Calculated properties

RuPSe (P2_1/c, monoclinic), conduction electrons
functional: r2SCAN+SOC
remark: The undoped crystal's own electrons and holes change the coefficient by 10 μV/K or more up to 10¹⁹ per cm³ at 600 K and up to 10²⁰ at 900 K, and the second set's often at heavier doping and lower temperature too. Those values, of which some even have their sign reversed, hang on the gap, and on giving electrons and holes the same relaxation time. r2SCAN usually makes a gap too narrow. HSE06 gives these bands a gap of 0.81 eV
S at carrier concentration 1e+18 cm⁻³ and T = 300 K: -554 uV/K
S at carrier concentration 1e+19 cm⁻³ and T = 300 K: -365 uV/K
S at carrier concentration 1e+20 cm⁻³ and T = 300 K: -178 uV/K
S at carrier concentration 1e+21 cm⁻³ and T = 300 K: -55 uV/K

Zn4O3S (I-42m, tetragonal), hole carriers
functional: HSE06+SOC
S at carrier concentration 1e+18 cm⁻³ and T = 300 K: 680 uV/K
S at carrier concentration 1e+19 cm⁻³ and T = 300 K: 482 uV/K
S at carrier concentration 1e+20 cm⁻³ and T = 300 K: 287 uV/K
S at carrier concentration 1e+21 cm⁻³ and T = 300 K: 118 uV/K

Ba2TiSnO6 (Fm-3m, cubic), hole carriers
functional: r2SCAN+SOC
S at carrier concentration 1e+18 cm⁻³ and T = 300 K: 739 uV/K
S at carrier concentration 1e+19 cm⁻³ and T = 300 K: 541 uV/K
S at carrier concentration 1e+20 cm⁻³ and T = 300 K: 345 uV/K
S at carrier concentration 1e+21 cm⁻³ and T = 300 K: 158 uV/K

Ag2In2SiS6 (Cc), electrons
functional: r2SCAN+SOC
S at carrier concentration 1e+18 cm⁻³ and T = 300 K: -315 uV/K
S at carrier concentration 1e+19 cm⁻³ and T = 300 K: -137 uV/K
S at carrier concentration 1e+20 cm⁻³ and T = 300 K: -39 uV/K

Mo2Te3Se (P3m1, trigonal), conduction electrons
functional: HSE06+SOC
S at carrier concentration 1e+18 cm⁻³ and T = 300 K: -503 uV/K
S at carrier concentration 1e+19 cm⁻³ and T = 300 K: -310 uV/K
S at carrier concentration 1e+20 cm⁻³ and T = 300 K: -158 uV/K
S at carrier concentration 1e+21 cm⁻³ and T = 300 K: -61 uV/K

K3Ta3O6(BO3)2 (P-62m), electrons
functional: HSE06+SOC
S at carrier concentration 1e+18 cm⁻³ and T = 300 K: -434 uV/K
S at carrier concentration 1e+19 cm⁻³ and T = 300 K: -242 uV/K
S at carrier concentration 1e+20 cm⁻³ and T = 300 K: -92 uV/K
S at carrier concentration 1e+21 cm⁻³ and T = 300 K: -29 uV/K

γ-ZrNiH3, conduction electrons
functional: r2SCAN+SOC
remark: The undoped crystal's own electrons and holes change the coefficient by 10 μV/K or more up to 10²¹ per cm³ at 300 K, up to 10²¹ at 600 K and up to 10²¹ at 900 K, and the second set's often at heavier doping and lower temperature too. Those values, of which some even have their sign reversed, hang on the overlap, and on giving electrons and holes the same relaxation time. r2SCAN can close a real gap
S at carrier concentration 1e+18 cm⁻³ and T = 300 K: 1 uV/K
S at carrier concentration 1e+19 cm⁻³ and T = 300 K: 1 uV/K
S at carrier concentration 1e+20 cm⁻³ and T = 300 K: 1 uV/K
S at carrier concentration 1e+21 cm⁻³ and T = 300 K: 1 uV/K

strontium zincate (SrZnO2) (Pnma, orthorhombic), conduction electrons
functional: HSE06+SOC
S at carrier concentration 1e+18 cm⁻³ and T = 300 K: -356 uV/K
S at carrier concentration 1e+19 cm⁻³ and T = 300 K: -170 uV/K
S at carrier concentration 1e+20 cm⁻³ and T = 300 K: -49 uV/K

Hg2CdSe2S (Cmc2_1, orthorhombic), conduction electrons
functional: HSE06+SOC
S at carrier concentration 1e+18 cm⁻³ and T = 300 K: -151 uV/K
S at carrier concentration 1e+19 cm⁻³ and T = 300 K: -48 uV/K

barium yttrium oxide (BaY2O4) (Cmcm, orthorhombic), conduction electrons
functional: HSE06+SOC
S at carrier concentration 1e+18 cm⁻³ and T = 300 K: -436 uV/K
S at carrier concentration 1e+19 cm⁻³ and T = 300 K: -243 uV/K
S at carrier concentration 1e+20 cm⁻³ and T = 300 K: -87 uV/K

ZnGaAlTeSe3 (P1, triclinic), conduction electrons
functional: r2SCAN+SOC
S at carrier concentration 1e+18 cm⁻³ and T = 300 K: -402 uV/K
S at carrier concentration 1e+19 cm⁻³ and T = 300 K: -229 uV/K
S at carrier concentration 1e+20 cm⁻³ and T = 300 K: -100 uV/K
S at carrier concentration 1e+21 cm⁻³ and T = 300 K: -41 uV/K

Bi2S6O21 (P-1, triclinic), conduction electrons
functional: r2SCAN+SOC
remark: The electrons are so heavy that they may hop rather than move in bands, which the calculation assumes
S at carrier concentration 1e+18 cm⁻³ and T = 300 K: -699 uV/K
S at carrier concentration 1e+19 cm⁻³ and T = 300 K: -500 uV/K
S at carrier concentration 1e+20 cm⁻³ and T = 300 K: -301 uV/K
S at carrier concentration 1e+21 cm⁻³ and T = 300 K: -90 uV/K

SrGaAsO (P6_3mc, hexagonal), hole carriers
functional: r2SCAN+SOC
S at carrier concentration 1e+18 cm⁻³ and T = 300 K: 389 uV/K
S at carrier concentration 1e+19 cm⁻³ and T = 300 K: 205 uV/K
S at carrier concentration 1e+20 cm⁻³ and T = 300 K: 93 uV/K
S at carrier concentration 1e+21 cm⁻³ and T = 300 K: 41 uV/K

α-sodium metathioantimonite, conduction electrons
functional: r2SCAN+SOC
S at carrier concentration 1e+18 cm⁻³ and T = 300 K: -570 uV/K
S at carrier concentration 1e+19 cm⁻³ and T = 300 K: -374 uV/K
S at carrier concentration 1e+20 cm⁻³ and T = 300 K: -192 uV/K
S at carrier concentration 1e+21 cm⁻³ and T = 300 K: -53 uV/K

calcium hexafluoroplatinate(IV) (CaPtF6) (R-3, rhombohedral), hole carriers
functional: r2SCAN+SOC
remark: The holes are so heavy that they may hop rather than move in bands, which the calculation assumes
S at carrier concentration 1e+18 cm⁻³ and T = 300 K: 826 uV/K
S at carrier concentration 1e+19 cm⁻³ and T = 300 K: 628 uV/K
S at carrier concentration 1e+20 cm⁻³ and T = 300 K: 430 uV/K
S at carrier concentration 1e+21 cm⁻³ and T = 300 K: 232 uV/K

K2Sn2S5 (C2/c, monoclinic), hole carriers
functional: r2SCAN+SOC
S at carrier concentration 1e+18 cm⁻³ and T = 300 K: 593 uV/K
S at carrier concentration 1e+19 cm⁻³ and T = 300 K: 395 uV/K
S at carrier concentration 1e+20 cm⁻³ and T = 300 K: 205 uV/K
S at carrier concentration 1e+21 cm⁻³ and T = 300 K: 63 uV/K

Sc3TaO7 (C222_1, orthorhombic), conduction electrons
functional: HSE06+SOC
S at carrier concentration 1e+18 cm⁻³ and T = 300 K: -606 uV/K
S at carrier concentration 1e+19 cm⁻³ and T = 300 K: -410 uV/K
S at carrier concentration 1e+20 cm⁻³ and T = 300 K: -226 uV/K
S at carrier concentration 1e+21 cm⁻³ and T = 300 K: -99 uV/K

MgGa2SiAs4 (I-42m, tetragonal), hole carriers
functional: r2SCAN+SOC
S at carrier concentration 1e+18 cm⁻³ and T = 300 K: 439 uV/K
S at carrier concentration 1e+19 cm⁻³ and T = 300 K: 261 uV/K
S at carrier concentration 1e+20 cm⁻³ and T = 300 K: 127 uV/K
S at carrier concentration 1e+21 cm⁻³ and T = 300 K: 48 uV/K

antiferroelectric lead zirconium oxide, hole carriers
functional: HSE06+SOC
S at carrier concentration 1e+18 cm⁻³ and T = 300 K: 540 uV/K
S at carrier concentration 1e+19 cm⁻³ and T = 300 K: 346 uV/K
S at carrier concentration 1e+20 cm⁻³ and T = 300 K: 170 uV/K
S at carrier concentration 1e+21 cm⁻³ and T = 300 K: 43 uV/K

hexagonal Rb3Bi, conduction electrons
functional: r2SCAN+SOC
remark: The undoped crystal's own electrons and holes change the coefficient by 10 μV/K or more up to 10¹⁸ per cm³ at 300 K, up to 10¹⁹ at 600 K and up to 10¹⁹ at 900 K, and the second set's often at heavier doping and lower temperature too. Those values hang on the overlap, and on giving electrons and holes the same relaxation time. r2SCAN can close a real gap. HSE06 gives these bands no gap
S at carrier concentration 1e+18 cm⁻³ and T = 300 K: -53 uV/K
S at carrier concentration 1e+19 cm⁻³ and T = 300 K: -57 uV/K
S at carrier concentration 1e+20 cm⁻³ and T = 300 K: -25 uV/K

Al8C3N4 (R-3m, rhombohedral), hole carriers
functional: HSE06+SOC
S at carrier concentration 1e+18 cm⁻³ and T = 300 K: -4 uV/K
S at carrier concentration 1e+19 cm⁻³ and T = 300 K: -4 uV/K
S at carrier concentration 1e+20 cm⁻³ and T = 300 K: -4 uV/K
S at carrier concentration 1e+21 cm⁻³ and T = 300 K: -5 uV/K

BaS4O13 (C2/c, monoclinic), hole carriers
functional: HSE06+SOC
remark: The holes are so heavy that they may hop rather than move in bands, which the calculation assumes
S at carrier concentration 1e+18 cm⁻³ and T = 300 K: 778 uV/K
S at carrier concentration 1e+19 cm⁻³ and T = 300 K: 580 uV/K
S at carrier concentration 1e+20 cm⁻³ and T = 300 K: 381 uV/K
S at carrier concentration 1e+21 cm⁻³ and T = 300 K: 179 uV/K

SrAl2Se4 (Cccm), electrons
functional: r2SCAN+SOC
S at carrier concentration 1e+18 cm⁻³ and T = 300 K: -457 uV/K
S at carrier concentration 1e+19 cm⁻³ and T = 300 K: -269 uV/K
S at carrier concentration 1e+20 cm⁻³ and T = 300 K: -138 uV/K

ZrSnTe (P4/nmm, tetragonal), hole carriers
functional: r2SCAN+SOC
remark: The undoped crystal's own electrons and holes change the coefficient by 10 μV/K or more up to 10²⁰ per cm³ at 300 K, up to 10²¹ at 600 K and up to 10²¹ at 900 K, and the second set's often at heavier doping and lower temperature too. Those values hang on the overlap, and on giving electrons and holes the same relaxation time. r2SCAN can close a real gap. HSE06 gives these bands no gap
S at carrier concentration 1e+20 cm⁻³ and T = 300 K: 25 uV/K
S at carrier concentration 1e+21 cm⁻³ and T = 300 K: 37 uV/K